First-principles data

crystal  symmetry  case  functional  density of states N(E) averaged over approximately EF ± 0.4 eV [states/eV per atom]
BaAuAl2Ge  I4mm  neutral Ba vacancy, 25-atom cell  DFT (r2SCAN)  0.333
CoMg4  Pm-3m  -  WC  0.576